DFT results

We ran DFT (r2SCAN) on Al2S2Se2Zn [C2, No. 5] (remark: signs depend on the cell's orientation) and found that its piezoelectric charge constant (d14) is -0.2 pC/N, its piezoelectric charge constant (d16) is 3.2 pC/N, its piezoelectric charge constant (d21) is 1.7 pC/N, its piezoelectric charge constant (d22) is -0.2 pC/N, its piezoelectric charge constant (d23) is -1.4 pC/N and its piezoelectric charge constant (d25) is 0.4 pC/N.
When the (110) surface of Al16Co7Zr6 [Fm-3m, No. 225] (Zr2Co3Al8-terminated, with 2 Al beneath) is calculated with DFT (r2SCAN), the work function φ is 4.37 eV.
When a La(Y) center (next to 3 S and 3 Se) in CS4Se3Y8 [R-3m, No. 166] (substitution level 1/16) is calculated with hybrid DFT (HSE06), the substitutional energy is -0.07 eV.
When Bi7O21TaTi4 [C2, No. 5] is calculated with DFT (r2SCAN), the electron DOS mass m_de is 2.0 m₀, the effective DOS N_c (T = 300 K) is 7.2e+19 per cm³, the gap to the next-higher conduction band is 0.00 eV, the m_h is 4.9 m₀, the valence-band density-of-states effective mass is 8.8 m₀ and the hole effective density of states (Nv) at 300 K is 6.5e+20 per cm³.
We ran r²SCAN+U on F6NiPt [R-3, No. 148] and found that its mass-specific isochoric heat capacity at 298 K is 0.437 J g⁻¹ K⁻¹.
We ran DFT (r2SCAN) on InPt2Rh [P4/mmm, No. 123] and found that its average volume of platinum atoms by Bader partitioning is 17.5 Å3, its average volume of rhodium atoms by Bader partitioning is 15.3 Å3 and its average volume of indium atoms by Bader partitioning is 12.9 Å3.
When a vertical BiITe/In2Se3-up heterostructure of monolayers is calculated with r²SCAN+rVV10 with HSE06 band edges (remark: this method failed a lab check: barrier for holes), the valence band discontinuity ΔE_v (positive if higher in the bottom layer) is -0.989 eV.
We ran r²SCAN+SOC on ditantalum silicide (Ta2Si) [I4/mcm, No. 140] ([100] axis strained uniaxially by +0.8%) and found that its calculated E_g is 0.00 eV. Experiment gives unstrained Ta2Si (I4/mcm) a band gap of 0 eV (metallic, no gap).
We ran a thermal average over PBEsol's bands (fitted to HSE06's) on tungsten diselenide (WSe2) [R3m, No. 160] (carriers: holes) and found that its conductivity effective mass of holes from the HSE06 band structure is 0.688 m₀.
We ran DFT (r2SCAN) on the 2p core orbital of manganese in full-Heusler AlCo2Mn (reference: ferromagnetic MnP, in space group 62) and found that its core-level binding energy referenced to the Fermi level is 638.21 eV, its BE shift is -0.49 eV, its core-level shift excluding final-state screening is -0.92 eV and its screening correction to the initial-state core-level shift is 0.44 eV.
We ran r²SCAN with HSE06 band edges on the Ru2B3/4H-SiC(000-1) interface (remark: this method failed its lab check) and found that its electron Schottky barrier is 1.09 eV and its hole Schottky barrier is 2.05 eV.
We ran DFT (r2SCAN) on dilute-limit Si incorporation in B4Mn3 [Immm, No. 71] (remark: it replaces Mn; with a chemical potential of -0.86 eV for the replaced atom) and found that its solution enthalpy referenced to the pure solute element is 1.75 eV.
We ran DFT (r2SCAN) on Ca2In2SrZn2 [R-3m, No. 166] and found that its plasma frequency is 2.57 eV, its rms band velocity at the Fermi level is 4.62 ×10⁵ m/s, its bulk resistivity × electron mean free path is 36.3 ×10⁻¹⁶ Ω m², its ω_p,min is 2.20 eV, its maximum Drude plasma frequency is 2.74 eV and its electrical resistivity times electron mean free path (ρ·λ) for transport along the best axis is 31.7 ×10⁻¹⁶ Ω m².
We ran DFT (r2SCAN) on BiMg2Pd4Sb [R-3m, No. 166] and found that its E_form is -0.52 eV per atom.
We ran DFT (r2SCAN) on the (100) surface of HfN4O8Ta4Ti [P21, No. 4] and found that its surface energy σ is 1.52 J/m^2.
We ran DFT (r2SCAN) on F6Fr2InRb [Fm-3m, No. 225] and found that its electron effective mass m* is 0.45 m₀.